Simulation summary

DFT (PBEsol) predicts that InGaAsBi (P3m1) has a unit-cell volume (Z = 1) of 119.4 Å³.
HSE06 hybrid DFT gives Tl2LuSc5Te10 (C2/m) a unit cell volume (72 atoms) of 2402 Å³.
PET-OMat-S (machine-learned potential) predicts that ScGaP (P-62m) has a cell volume V (Z = 3) of 156.2 Å³.
DFT-LDA gives Pb5C3Ge2 (R3m) a unit cell volume (hexagonal axes) of 678.8 Å³ and a number of atoms in the cell of 30.
r2SCAN+D3(BJ) predicts that BaGaSi (P-6m2) has a cell volume of 78.90 Å³ and a number of formula units Z of 1.
EAM (force field) gives PtAl7 (Pmmm) a conventional cell volume of 127.6 Å³ and a number of formula units Z of 1.
r2SCAN meta-GGA predicts that YAlO3 perovskite has a volume of the unit cell of 203.4 Å³ and a number of atoms in the cell of 20.
DFT-LDA gives CaRhZn2 (Cmcm) a unit cell volume (Z = 4) of 272.2 Å³ and a volume per atom of 17.02 Å³.
r2SCAN+rVV10 predicts that BiZn6InSn4O6 (Pm) has a unit cell volume of 306.7 Å³, a number of atoms in the cell of 18 and a volume per atom of 17.04 Å³.
DFT (PBEsol) gives Os4Cd3Si3 (C2/m) a unit cell volume (Z = 2) of 297.0 Å³ and a volume per atom of 14.85 Å³.
PET-OMat-S (machine-learned potential) predicts that CaPdP (Pmc21) has a conventional cell volume (12 atoms) of 242.4 Å³ and a volume per atom of 20.20 Å³.
DFT (PBEsol) predicts that Mn2VGa (Fm-3m) has a cell volume V of 188.5 Å³, a number of formula units Z of 4 and a volume per atom of 11.78 Å³.
MACE-MPA-0 (machine-learned potential) predicts that TiIrCu2 (P4/nmm) has a unit cell volume of 110.4 Å³, a number of formula units Z of 2 and a volume per atom of 13.80 Å³.
HSE06+D3(BJ) predicts that Bi2Sb2S3Se3 (R3m) has a volume of the unit cell (hexagonal axes) of 753.8 Å³, a number of formula units Z of 3 and a volume per atom of 25.13 Å³.
r2SCAN meta-GGA gives Ba2Ag3AuGa4 (P-4m2) a unit-cell volume of 233.6 Å³, a number of atoms in the cell of 10 and a volume per atom of 23.36 Å³.
MACE-MPA-0 (machine-learned potential) predicts that Ge2AlTaO6 (Pmm2) has a cell volume of 122.7 Å³ and a number of formula units Z of 1.
r2SCAN meta-GGA predicts that CsBa2TaO5 (Immm) has a volume of the unit cell (18 atoms) of 327.6 Å³.
MACE-MPA-0 (machine-learned potential) predicts that NiMoF6 (R-3) has a unit cell volume (hexagonal axes) of 342.1 Å³, a number of atoms in the cell of 24 and a volume per atom of 14.25 Å³.
r2SCAN+rVV10 gives C4H16As2N2O8 (P21/c) a unit cell volume (Z = 2) of 537.0 Å³.
r2SCAN+rVV10 predicts that Rb3Zr2I7 (Pmma) has a unit cell volume (Z = 4) of 1888 Å³.
r2SCAN meta-GGA gives SrW5Ge3 (C2/c) a unit-cell volume (144 atoms) of 2866 Å³.
PBEsol+D3(BJ) predicts that MgSiO3 post-perovskite (Cmcm) has a unit cell volume (Z = 4) of 161.4 Å³.
DFT (PBE) predicts that Ge has a unit-cell volume of 196.8 Å³, a number of atoms in the cell of 8 and a volume per atom of 24.60 Å³.
EAM (force field) predicts that L11 NiCu (R-3m) has a conventional cell volume (hexagonal axes, Z = 3) of 67.95 Å³.